At the r²SCAN level, hexagonal BaCaSn<sub>6</sub> (space group P-6m2) shows a lightness in the CIE L*a*b* color space of 85, a CIELAB a* of 1, a CIELAB b* (+ yellow, − blue) of 1 and a chroma in the CIE L*a*b* colour space of 1.
At the r²SCAN level, tetragonal Nb<sub>5</sub>Sb<sub>4</sub> (space group I4/m) shows a lightness in the CIE L*a*b* color space of 75, a CIELAB a* of 0.00, a CIELAB b* (+ yellow, − blue) of 2 and a chroma in the CIE L*a*b* colour space of 2.
At the r²SCAN level, NiPdP (space group P-62m) shows a lightness in the CIE L*a*b* color space of 75.
At the r²SCAN level, orthorhombic Mg<sub>2</sub>Ga<sub>3</sub>Al<sub>3</sub> (space group Pmmm) shows a lightness in the CIE L*a*b* color space of 94, a CIELAB a* of -1, a CIELAB b* (+ yellow, − blue) of -1 and a chroma in the CIE L*a*b* colour space of 1.